Simulation summary

Task: estimate the r2SCAN+rVV10 result for C₈H₄Cl₂N₂ (space group C2/c).
Answer: energy spacing of the two uppermost valence bands 0.00 eV

Task: estimate the r2SCAN result for CePdGa6 (space group P4/mmm).
Answer: Ce 5d PDOS at E_F (states/eV/Ce atom) 0.37, Ce 4f PDOS at E_F (states/eV/Ce atom) 0.56, Pd 4d PDOS at E_F (states/eV/Pd atom) 0.095, Ga 4s PDOS at E_F (states/eV/Ga atom) 0.054 and Ga 4p PDOS at E_F (states/eV/Ga atom) 0.20

Task: estimate the r2SCAN+rVV10 result for Ba₂La₂Se₅(001) surface (space group Cmce) (terminated by a half-occupied layer of Ba₂Se over LaSe₂, from the bulk band edges).
Answer: surface ionization potential (IP) 4.22 eV

Task: estimate the r2SCAN+U result for CaMgCo₂F₈ (space group Cmmm).
Answer: stiffness coefficient c44 26.1 GPa, stiffness coefficient c55 42.7 GPa and stiffness coefficient c66 7.8 GPa